Calculated properties

At the PBEsol level, ZnMgO2 (I41/amd, No. 141) shows a volume of the conventional unit cell of 152.5 Å³, a number of formula units Z of 4 and a volume per atom of 9.531 Å³.
According to r2SCAN, CeCoCu (Pnma) has a unit cell volume of 195.1 Å³, a number of atoms in the cell of 12 and a volume per atom of 16.26 Å³.
According to r2SCAN, NiPrLaN2 (Pnma, No. 62) has a volume of the unit cell (20 atoms) of 335.2 Å³.
According to r2SCAN, AlAuLa (P-62m, No. 189) has a cell volume V (Z = 3) of 210.5 Å³.
At the PBEsol level, Ag2BaSnS4 (C2/m) shows a cell volume (16 atoms) of 353.0 Å³.
At the Stillinger-Weber (force field) level, Cd4S3Se (P-43m, No. 215) shows a unit cell volume of 204.2 Å³, a number of formula units Z of 1 and a volume per atom of 25.53 Å³.
At the r2SCAN level, AlTa4C3 MAX phase shows a unit cell volume (16 atoms) of 204.2 Å³.
At the LDA level, GaAgZr (P-6m2, No. 187) shows a cell volume (3 atoms) of 52.09 Å³.